{"compound": "KTl2MoF6", "space_group": "Fm-3m, No. 225", "method": "HSE06 with independent particles", "electronic contribution to the relative permittivity from HSE06 bands at the independent-particle level": 2.78, "α at 193 nm based on the HSE06 electronic structure [per μm]": 16.105}